DFT results

Formula, Symmetry, Functional, Remark, Result
MgPbAt₄, No. 12, r2SCAN+rVV10 shifted to the HSE06 gap, -, refractive index at long wavelengths 2.51; electronic permittivity 6.30; refractive index at 589 nm 2.75; birefringence at long wavelengths 0.126; birefringence at 589 nm 0.183; Abbe number 7.7
ZrNbAl₂Ga₂, No. 44, DFT-PBEsol, -, density of states within about 0.4 eV of the Fermi level 0.378 states/eV per atom; shear modulus (Hill average) 89.03 GPa; Young's modulus (Hill average) 219.3 GPa; highest zone-centre vibration of the computed cell 473.6 cm⁻¹; energy of mixing from ZrNbAl4 and ZrNbGa4 in the F-43m structure -33.68 meV/atom; Poisson's ratio (Hill average) 0.232
BaSn, No. 63, DFT (r2SCAN), "may be too low, without LO-TO splitting", highest phonon frequency 139 cm-1
Bi₂SeS₂, No. 71, r2SCAN+SOC, "The undoped crystal's own electrons and holes change the coefficient by 10 μV/K or more up to 10¹⁹ per cm³ at 600 K and up to 10²⁰ at 900 K, and the second set's often at heavier doping and lower temperature too. Those values, of which some even have their sign reversed, hang on the gap, and on giving electrons and holes the same relaxation time. r2SCAN usually makes a gap too narrow. HSE06 gives these bands a gap of 0.41 eV", undoped conductivity over relaxation time (300 K) 0.0050 ×10¹⁸ per Ω m s; undoped conductivity over relaxation time (600 K) 0.36 ×10¹⁸ per Ω m s; undoped conductivity over relaxation time (900 K) 1.9 ×10¹⁸ per Ω m s